Calculated properties

Within r2SCAN meta-GGA, Nb2W5 (R-3m) is found to have a theoretical energy gap including spin-orbit interaction of 0.00 eV.